formula  space group  theory  remark  result
Mg3 O4 Zn1  P-6m2  SevenNet-l3i5+D3(BJ) (machine-learned potential)  -  unit cell volume 89.52 Å³; number of formula units Z 1
In2 S5 Sn1  P1  DFT-PBEsol  -  unit cell volume 230.9 Å³; number of formula units Z 1; volume per atom 28.86 Å³
BaSrTi2O6  Fm-3m  WC  -  volume of the conventional unit cell 490.8 Å³; number of atoms in the cell 40
Co2 Ho3 Si7  Amm2  DFT-PBE  -  unit cell volume 394.3 Å³; number of atoms in the cell 24
AgCuAl2S4  I-42m  DFT-PBEsol  -  unit cell volume (16 atoms) 308.8 Å³; volume per atom 19.30 Å³
Cd1 Ga2 S4  Fd-3m  SCAN  -  unit cell volume 1124 Å³; number of formula units Z 8; volume per atom 20.07 Å³
Al  P6/mmm  DFT-PBEsol  -  conventional cell volume 50.57 Å³; number of atoms in the cell 3
C1 Nb3 S2  P-3m1  DFT-PBEsol  -  conventional cell volume (12 atoms) 168.0 Å³
Cu2 Ge2 Li3 Sc1  I-42d  DFT-PBE  -  volume of the unit cell 452.2 Å³; number of atoms in the cell 32
Ca3 Cu2 Mg1  P4/mmm  PET-OMat-S (machine-learned potential)  -  unit-cell volume (Z = 1) 151.7 Å³; volume per atom 25.28 Å³
Bi1 Cs1 Li2  Pmmn  r2SCAN+rVV10  -  volume of the conventional unit cell (8 atoms) 263.6 Å³
C1 Hf1 O1 Ti1  P4/mmm  SevenNet-0 (machine-learned potential)  -  unit cell volume (Z = 1) 44.77 Å³
Al1 Cu2 S3  Cc  DFT (r2SCAN)  -  conventional cell volume 434.4 Å³; number of atoms in the cell 24
BaCoSi  P4/nmm  DFT-PBEsol  -  volume of the unit cell (Z = 2) 148.7 Å³
Au1 Bi1 Cs2 F6  Fm-3m  r2SCAN+rVV10  -  cell volume (Z = 4) 821.2 Å³
Ga3 Hg1  P6_3/mmc  SevenNet-0 (machine-learned potential)  doubtful: it relaxed to a cell whose proportions differ from the given one's by over 8%  cell volume V 168.8 Å³; number of atoms in the cell 8; volume per atom 21.09 Å³
Cd1 S2 Zn1  R3m  MACE-MPA-0 (machine-learned potential)  -  conventional cell volume (hexagonal axes) 555.4 Å³; number of atoms in the cell 24
Ca1 Mg2 S3  Immm  PET-MAD-S 1.6 (machine-learned potential)  -  unit cell volume 233.9 Å³; number of atoms in the cell 12
As1 In8 P7  F-43m  hybrid DFT (HSE06)  -  cell volume V (64 atoms) 1667 Å³
Ba8 Rh7  Pm-3m  DFT (r2SCAN)  -  cell volume V (Z = 1) 422.7 Å³
CuSbS  Pmn21  DFT (r2SCAN)  -  unit cell volume (Z = 2) 118.0 Å³; volume per atom 19.67 Å³
LiNbO2  P63/mmc  r2SCAN+D3(BJ)-ATM  -  cell volume 75.41 Å³; number of atoms in the cell 8
Ge1 Te3 Tl1 V1  P2_1/m  r2SCAN+rVV10  -  volume of the unit cell 352.1 Å³; number of atoms in the cell 12
O8 Si2 V3  Cmce  hybrid DFT (HSE06)  -  unit-cell volume (Z = 4) 523.1 Å³